DFT results

ZnHg3Te4 in Amm2 by HSE12s -> calculated smallest direct gap 0.477 eV